- BaBiS2F (space group P4/nmm): PBEsol lowest optical phonon at the zone centre (negative if imaginary) -96.78 cm⁻¹
- LaCo2Ga2B (space group #123), sheared by +3.38% between the [100] and [001] axes: PBEsol lowest optical phonon at the zone centre (negative if imaginary) 107.0 cm⁻¹
- Mg3Au2Ag (space group P4/mmm): SevenNet-l3i5 (machine-learned potential) lowest optical phonon at the zone centre (negative if imaginary) 49.01 cm⁻¹
- LuSeO3F (space group #11): PBEsol lowest optical phonon at the zone centre (negative if imaginary) 47.05 cm⁻¹